Calculated properties

Crystal & Space group & Theory & Result \\
\hline
C₆H₆CuN₅ & No. 59 & r2SCAN+rVV10 & constant-volume heat capacity at 50 K 74 J/(mol K); constant-volume heat capacity at 100 K 135 J/(mol K); constant-volume heat capacity at 200 K 196 J/(mol K); constant-volume heat capacity at 298 K 232 J/(mol K); constant-volume heat capacity at 600 K 308 J/(mol K); constant-volume heat capacity at 1000 K 364 J/(mol K) \\
Sc₃Pd₂Ag₃ & No. 189 & DFT (r2SCAN) & energy above the ground-state hull 29 meV atom⁻¹; atomization energy per atom 4.15 eV atom⁻¹; DOS at the Fermi level 0.74 per eV per atom; Sommerfeld constant without mass enhancement 13.84 mJ/(mol K²); mass per unit volume 7.43 g/cm3 \\
AlCoIrNi & Pmmm & PBEsol+DMFT & γel 21.868 mJ/(mol K²) \\
PtAgBi₆ & No. 148 & r2SCAN+rVV10 & energy above the ground-state hull 122 meV atom⁻¹; atomization energy per atom 3.05 eV atom⁻¹; DOS at the Fermi level 0.43 per eV per atom; Sommerfeld constant without mass enhancement 8.16 mJ/(mol K²); mass per unit volume 11.41 g/cm3; ΔHf (incl. SOC) 0.050 eV atom⁻¹ \\